Simulation summary

Calculations on Ta$_{24}$AlLi$_{6}$Se$_{49}$ in No. 8 with r2SCAN+D4 yield a unit-cell volume (Z = 2) of 4123 Å³. Calculations on YbSc2 in I4/mmm with r²SCAN yield a unit-cell volume of 165.4 Å³ and a number of atoms in the cell of 6. Calculations on Al$_{2}$CoIr$_{2}$FeTa$_{2}$ in No. 115 with GGA-PBEsol yield a unit-cell volume of 112.1 Å³ and a number of atoms in the cell of 8. With PET-OMAD-S (machine-learned potential), we obtain for Al$_{3}$GaAs$_{4}$ in No. 121 a unit-cell volume of 366.0 Å³ and a number of formula units Z of 2. Calculations on RbK2LiGe2Si2 in Pmmn with r²SCAN yield a unit-cell volume of 484.6 Å³ and a number of formula units Z of 2. With r²SCAN, we obtain for PtAs2 in Pa-3 a unit-cell volume (Z = 4) of 217.0 Å³. With MACE-MPA-0 (machine-learned potential), we obtain for SnInI$_{3}$ in No. 148 a unit-cell volume (hexagonal axes) of 1433 Å³ and a number of formula units Z of 6. Calculations on AlBeZnLiS$_{4}$ in No. 7 with r²SCAN yield a unit-cell volume of 290.9 Å³ and a number of formula units Z of 2.